PBEsol+DMFT gives a 2D slab of MnSnSe₄ in #10 (1 ML) a long-time d-shell moment in the paramagnet (maximum over sites) of 3.216 Bohr magnetons and an instantaneous d-shell moment (maximum over sites) of 3.439 Bohr magnetons.